* PbSWO6 (P3, #143): r²SCAN bulk elastic modulus 47 GPa
* Bi2MnY6 (P-62m, #189): r2SCAN+rVV10 bulk elastic modulus 56 GPa
* Rh2BaSb2 (I4/mmm, #139): HISS bulk elastic modulus 72 GPa
* C12H8CdN4O2 (P21/c): r2SCAN+rVV10 bulk elastic modulus 18 GPa
* Zn2PdZr (F-43m, #216): r²SCAN bulk elastic modulus 135 GPa
* caesium tellurate (I4/mmm, #139): PET-OMat-S (machine-learned potential) bulk elastic modulus 46 GPa
* Ni4Cr (I4/m, #87): r²SCAN bulk elastic modulus 200 GPa
* MnNi4 (I4/m): r²SCAN bulk elastic modulus 188 GPa